Simulation summary

Y4ZrSb5 [I4/m, no. 87] by r2SCAN+rVV10 → E_F-referenced center of mass of the occupied Sb 5p partial DOS -2.81 eV
GeS [P21/m], N on S's site by hybrid DFT (HSE06) (remark: The perfect crystal gains by a distortion that a defect or a carrier set off in another calculation, so it is probably unstable at 0 K, and these numbers are for the undistorted form) → (0/−1) acceptor level above the valence band 0.00 eV, (0/−1) acceptor level below the conduction band 0.47 eV
C3H4FeO5 [Pc, no. 7] by r2SCAN+U+rVV10 → maximum sphere-projected spin moment 3.49 μB, average spin splitting within 1 eV below the valence band maximum 0.001 eV, splitting between spin-up and spin-down bands averaged over the bottom 1 eV of empty states 0.002 eV, energy by which the best altermagnetic configuration is favored over the best non-altermagnetic one 0.0 meV per magnetic atom
C12H16NiO2S8 [P-1, no. 2] by evGW0@r2SCAN → calculated bandgap 1.98 eV